Simulation summary

According to r2SCAN+rVV10, mercurous sulfate (space group No. 13) has a mean Bader charge on mercury atoms of 0.70 e, a mean Bader charge on sulfur atoms of 4.04 e and a mean Bader charge on oxygen atoms of -1.36 e.